First-principles data

Ti2Co2Ga10H [I4mm] was studied in r2SCAN, where its unit cell volume (Z = 2) equals 423.9 Å³.

cubic Ti$_{3}$AlO [#221] was studied in r2SCAN, where its volume of the conventional unit cell equals 69.25 Å³ and its number of formula units Z equals 1.

Within SevenNet-0 (machine-learned potential), trigonal BeCd$_{3}$Te$_{4}$ [#156] is found to have a cell volume (8 atoms) of 259.7 Å³ and a volume per atom of 32.47 Å³.

tetragonal NaTaO$_{3}$ [#127] was studied in MACE-MPA-0 (machine-learned potential), where its unit cell volume equals 123.0 Å³ and its number of atoms in the cell equals 10.

Within PET-OMat-S (machine-learned potential), hexagonal Ni$_{6}$SnSb [#187] is found to have a unit cell volume (Z = 1) of 103.1 Å³ and a volume per atom of 12.89 Å³.

rhombohedral Ag$_{9}$Ta$_{8}$O$_{24}$ [#148] was studied in r2SCAN, where its unit cell volume (hexagonal axes) equals 1683 Å³ and its number of formula units Z equals 3.

Within HSE06, GeHf2C2Sn [I-4m2] is found to have a unit cell volume of 227.8 Å³, a number of atoms in the cell of 12 and a volume per atom of 18.99 Å³.

Within r2SCAN+rVV10, monoclinic C$_{11}$H$_{16}$O$_{2}$ [#4] is found to have a volume of the conventional unit cell of 468.6 Å³ and a number of atoms in the cell of 58.